Computed values

r²SCAN+rVV10 gives monoclinic Cs4PbO4 (101) (P21/c, #14) (outermost layer 2 O, subsurface O) a calculated gap at face of 2.28 eV.